* Na$_{4}$Cu$_{2}$NiF$_{10}$ (P-1): r2SCAN unit cell volume 403.2 Å³, number of formula units Z 2
* cubic GeTe: revPBE cell volume V (Z = 4) 220.2 Å³
* La$_{2}$GaTe (R-3m): r2SCAN unit-cell volume (hexagonal axes) 396.1 Å³, number of atoms in the cell 12
* rock-salt MgO: revTPSS volume of the unit cell (8 atoms) 75.51 Å³
* TiCu$_{5}$Zn$_{2}$ (I4/mmm): r2SCAN unit cell volume (16 atoms) 201.0 Å³
* KLiB2O4 (I-4): SOGGA unit-cell volume 144.1 Å³, number of atoms in the cell 16, volume per atom 9.006 Å³
* Na5Cu3HAs4O16 (P-1): r2SCAN+U unit cell volume (Z = 1) 358.1 Å³
* CsCl-type TiRu: MS2 cell volume V 28.75 Å³, number of formula units Z 1
* Mg$_{2}$GeO$_{4}$ (Pbam): rigid-ion Morse (force field) cell volume 138.7 Å³, number of atoms in the cell 14, volume per atom 9.911 Å³
* AsPSe$_{3}$ (P2$_{1}$/c): r2SCAN+rVV10 unit-cell volume 516.0 Å³, number of atoms in the cell 20, volume per atom 25.80 Å³
* Sc4RuPd3 (P4/mmm): PBEsol cell volume V 135.9 Å³, number of atoms in the cell 8
* CaAl2As2 (R-3m): rSCAN conventional cell volume (hexagonal axes) 349.1 Å³, number of atoms in the cell 15
* CdS (P63mc): LDA cell volume V 387.4 Å³, number of atoms in the cell 16
* TiRu$_{3}$O$_{8}$ (Immm): r2SCAN cell volume 253.4 Å³, number of atoms in the cell 24, volume per atom 10.56 Å³
* CaY$_{5}$Co$_{6}$C$_{6}$ (P-4m2): r2SCAN cell volume (18 atoms) 277.7 Å³, volume per atom 15.43 Å³
* NdCrO3 (Pnma): PBE unit cell volume (20 atoms) 234.0 Å³, volume per atom 11.70 Å³
* GaTi$_{15}$O$_{32}$ (Cm): r2SCAN+U conventional cell volume 1102 Å³, number of formula units Z 2
* MgZrAs$_{2}$ (R-3m): PBE unit cell volume (hexagonal axes, Z = 3) 257.0 Å³
* NiMn$_{3}$Te$_{4}$ (C2/m): LDA volume of the unit cell (16 atoms) 288.6 Å³
* La$_{2}$Ag$_{2}$Cu (C2/m): r2SCAN unit cell volume 499.0 Å³, number of formula units Z 4
* In$_{3}$BN$_{4}$ (Pm): GFN1-xTB (tight binding) unit cell volume 114.2 Å³, number of atoms in the cell 8
* VMnRuCo (F-43m): PBEsol volume of the unit cell (Z = 4) 196.3 Å³
* MoP$_{4}$ (C2/c): r2SCAN cell volume 325.6 Å³, number of atoms in the cell 20
* InAlF$_{4}$ (Ama2): PBE unit-cell volume 656.4 Å³, number of atoms in the cell 24